Simulation summary

Formula & Symmetry & Theory & Result \\
\hline
Li3EuMnN3 & R-3 & DFT (r2SCAN) & in-plane (ab) electron effective mass 1.1 m₀; electron effective mass m$_e$* along the c direction 13 m₀ \\
K$_2$MnAuBr$_6$ & I4/m & r2SCAN+U+rVV10 & J$_s$ 0.16 T \\
C28H30MnN4O8 & P-1 & r2SCAN+rVV10 & m$_e$* (DOS) 4.0 m₀; electron effective density of states (Nc) at 300 K 2e+20 cm^-3; energy separation to the next conduction band of the same spin 0.15 eV; energy separation to the opposite-spin conduction band minimum 0.03 eV; m$_h$* (DOS) 12 m₀; N$_v$ at 300 K 1e+21 cm^-3 \\
Zr$_2$Zn$_2$InGa & P$\bar{6}$m2 & DFT (r2SCAN) & ρλ product along the least favorable axis 36.3 ×10⁻¹⁶ Ω m² \\